According to r2SCAN, from the optical spectrum, Ruddlesden-Popper Sr$_{2}$IrO$_{4}$ has a Drude plasma energy ħω_p of 2.35 eV.

According to r2SCAN, from the optical spectrum, Nb4InC2As (P-6m2) has a Drude plasma energy ħω_p of 4.14 eV.

At the r2SCAN, from the optical spectrum level, Pd$_{2}$InTe (P$\bar{6}$m2) shows a Drude plasma energy ħω_p of 4.62 eV.

According to r2SCAN, from the optical spectrum, Pr2NdSi4 (Immm) has a Drude plasma energy ħω_p of 3.03 eV.

According to r2SCAN, from the optical spectrum, ZrSi2-type LuGe$_{2}$ has a Drude plasma energy ħω_p of 5.77 eV.

At the r2SCAN, from the optical spectrum level, Ir$_{3}$Pt (R$\bar{3}$m) shows a Drude plasma energy ħω_p of 8.25 eV.